Simulation summary

Calculations on R-3m PdCoO2(0001) on Pnma TiB(101) with r2SCAN+rVV10 yield a work of separation W_sep of 5.73 J m⁻², a shortest film–substrate distance of 2.31 Å and a contact potential difference V_CPD of 0.73 eV. With r2SCAN+rVV10, we obtain for YSb(100) covered by MnPd(001) a work of separation W_sep of 2.15 J m⁻², a shortest film–substrate distance of 2.73 Å and a contact potential difference V_CPD of 0.52 eV. With r2SCAN+rVV10, we obtain for LaTaO4(001) covered by Bi2In4S9(001) a work of separation W_sep of 0.71 J m⁻², a shortest film–substrate distance of 2.16 Å and an interfacial dipole shift of 1.31 eV. With r2SCAN+rVV10, we obtain for LaSF(001) covered by LaS(100) (remark: this method failed a lab check: work of separation) a work of separation W_sep of 1.35 J m⁻².